Computed values

r2SCAN meta-GGA predicts that the 155Gd Mössbauer spectrum of Gd5 O1 Sn3 in P6_3/mcm has a mean isomer shift δ with respect to a source in SmPd3 of 0.47 mm/s.